r2SCAN+rVV10 gives the In(101) (I4/mmm)/Ta₂B(001) (I4/mcm) interface, lattice match 3 an ideal work of separation of 2.51 J/m², a shortest distance across the interface of 2.88 Å and an interfacial contact potential of -1.15 eV.

r2SCAN+U+rVV10 gives CsAgV₂Cl₈ in P3̄ an effective valence band density of states (300 K) of 8.4e+20 cm^-3, an energy separation to the next valence band of the same spin of 0.00 eV and an absolute VBM↑–VBM↓ separation of 0.69 eV.